First-principles data

Task: estimate the r²SCAN result for Ba3Rh4Zn2 (C2/m).
Answer: ε′(633 nm) -0.60 and imaginary part of the dielectric constant at a wavelength of 633 nm 18

Q: What does r2SCAN with spin–orbit coupling give for electrons in Bi2O2Te (I4/mmm) (remark: The undoped crystal's own electrons and holes change the coefficient by 10 μV/K or more up to 10¹⁹ per cm³ at 300 K, up to 10²⁰ at 600 K and up to 10²⁰ at 900 K, and the second set's often at heavier doping and lower temperature too. Those values, of which some even have their sign reversed, hang on the overlap, and on giving electrons and holes the same relaxation time. r2SCAN can close a real gap. HSE06 gives these bands a gap of 0.05 eV)?
A: The S at carrier concentration 1e+18 cm⁻³ and T = 900 K is -15 μV/K, the S at carrier concentration 1e+19 cm⁻³ and T = 900 K is -19 μV/K, the S at carrier concentration 1e+20 cm⁻³ and T = 900 K is -55 μV/K and the S at carrier concentration 1e+21 cm⁻³ and T = 900 K is -61 μV/K.

Q: What does r2SCAN+rVV10 give for Tl2S5 (P212121, orthorhombic)?
A: The distance to the convex hull is 0.0 meV per atom, the crystal binding energy relative to isolated atoms is 3.07 eV/atom, the ρ_calc is 5.25 g cm⁻³ and the energy of formation including the spin-orbit interaction is -0.158 eV/atom.
Measurements on it find a density of 5.19 g/cm³ (orthorhombic).

Task: estimate the PBE+U result for Fe4O5 (Cmcm, orthorhombic).
Answer: spin moment at the Fe site 3.87 Bohr magnetons and spin moment at the O site 0.06 Bohr magnetons

Task: estimate the EAM (force field) result for ZrTaCoNi3 (Cc, monoclinic).
Answer: transverse acoustic velocity vT in polycrystalline form 2.514 km s⁻¹ and elastic Debye temperature θD 355.1 K

Task: estimate the r²SCAN result for FeIr5 (P2/m, monoclinic).
Answer: volume 14 A^3/atom

Q: What does r²SCAN give for HoNiC2 (Amm2, orthorhombic)?
A: The shear modulus is 108 GPa, the elastic modulus is 269 GPa, the Poisson's ratio is 0.24, the ρ_calc is 8.67 g cm⁻³, the incompressibility K is 164 GPa and the universal elastic anisotropy index is 0.39.

Task: estimate the r²SCAN result for Sr2Ti2O5 (P4/mmm, tetragonal).
Answer: volume 13 A^3/atom